Simulation summary

DFT-r2SCAN run on Sr3Cu2Al9 [Immm] finished: R at λ = 450 nm = 59 %, R at λ = 550 nm = 58 %, R at λ = 633 nm = 60 %, R at λ = 650 nm = 60 %